First-principles data

According to r2SCAN meta-GGA, Al2Au4AgY (R-3m, #166) has a distance to the convex hull of 95 meV/atom, an E_coh of 3.97 eV atom⁻¹, a density of states at the Fermi level of 0.35 per eV per atom, a band value of the electronic specific heat coefficient of 6.56 mJ/(mol K²), a density ρ of 11.39 g/cm^3 and a ΔE_f with SOC of -0.501 eV atom⁻¹.